When zincblende AsGa in F-43m is calculated with PBE+D3(BJ), the unit cell volume is 183.3 Å³ and the number of atoms in the cell is 8.
When β-SSn is calculated with SCAN+rVV10, the unit cell volume (Z = 4) is 190.5 Å³.
We ran AM05 on tetragonal CdF6PbRb2 in P4/mmm and found that its unit cell volume is 203.2 Å³ and its number of formula units Z is 1.
We ran r²SCAN+rVV10 on monoclinic AlAs4Mn3Mo in C2/m and found that its volume of the conventional unit cell is 613.1 Å³ and its number of formula units Z is 4.
We ran PBEsol on trigonal CHfNNb in P3m1 and found that its volume of the conventional unit cell (Z = 2) is 89.80 Å³.
We ran MACE-MPA-0 (machine-learned potential) on chalcopyrite CuInSe2 in I-42d and found that its volume of the unit cell (16 atoms) is 406.8 Å³.
We ran r²SCANh on RbKNb2O6 in R3m and found that its unit cell volume (hexagonal axes) is 397.2 Å³ and its number of formula units Z is 3.
When hexagonal BaPtZn in P63/mmc is calculated with r2SCAN, the conventional cell volume (Z = 2) is 156.4 Å³.
When monoclinic C2N4Nb4TaV in Cm is calculated with r2SCAN, the unit cell volume is 256.9 Å³ and the number of formula units Z is 2.
When ZrCuAg in I4mm is calculated with PET-OMAD-S (machine-learned potential), the volume of the conventional unit cell is 99.80 Å³ and the number of atoms in the cell is 6.
When tetragonal BiNbO4 in I41/a is calculated with HSE06, the conventional cell volume is 320.5 Å³ and the number of atoms in the cell is 24.
When tetragonal AsNa6PSe8 in P-4 is calculated with PET-OMAD-S (machine-learned potential), the volume of the unit cell (Z = 1) is 383.9 Å³.
When cubic Br6Cs3Er in Fm-3m is calculated with PBEsol, the volume of the unit cell is 1788 Å³, the number of formula units Z is 4 and the volume per atom is 44.70 Å³.
When tetragonal AgNb in P4/nmm is calculated with PBEsol, the volume of the unit cell (4 atoms) is 69.37 Å³.
When cubic Na2O6TeTi in Fm-3m is calculated with r²SCAN+rVV10, the unit cell volume (40 atoms) is 449.2 Å³.
We ran PET-MAD-S 1.6 (machine-learned potential) on monoclinic MoRe2Ta in P2/m and found that its unit-cell volume is 62.59 Å³ and its number of formula units Z is 1.
We ran rev-vdW-DF2 on trigonal Se in P3221 and found that its volume of the unit cell (3 atoms) is 75.68 Å³.
When Ca5CuO6 in C2/m is calculated with r²SCAN+U, the conventional cell volume is 313.7 Å³, the number of formula units Z is 2 and the volume per atom is 13.07 Å³.
We ran r²SCAN+U on monoclinic CrF7O2Re2 in C2/c and found that its unit cell volume is 620.6 Å³ and its number of formula units Z is 4.
We ran r2SCAN on hexagonal BPt in P63/mmc and found that its volume of the unit cell is 44.00 Å³ and its number of atoms in the cell is 4.
We ran MS-PBEl on wurtzite-derived N3PZn2 and found that its unit cell volume is 255.2 Å³ and its number of atoms in the cell is 24.
When orthorhombic O4SnTi in Cmmm is calculated with r2SCAN, the volume of the unit cell is 135.4 Å³ and the number of formula units Z is 2.
We ran revTPSS on triclinic AgBiP2S6 in P-1 (remark: it relaxed far from the starting structure) and found that its cell volume is 458.0 Å³ and its number of formula units Z is 2.
When tetragonal K2LaNb4O12Sc in I4/mmm is calculated with r2SCAN, the unit cell volume (40 atoms) is 514.1 Å³.